Task: estimate the r²SCAN+rVV10 result for NiRhAs in No. 129.
Answer: unit cell volume 77.70 Å³ and number of formula units Z 2

Task: estimate the DFT-r2SCAN result for ThNF in No. 216.
Answer: volume of the unit cell 184.1 Å³ and number of atoms in the cell 12

Q: What does DFT (LDA) give for SnSi3 in No. 8?
A: The volume of the conventional unit cell is 359.5 Å³ and the number of formula units Z is 4.

Task: estimate the r²SCAN+rVV10 result for K3AuPb4 in No. 59.
Answer: cell volume V (16 atoms) 586.9 Å³ and volume per atom 36.68 Å³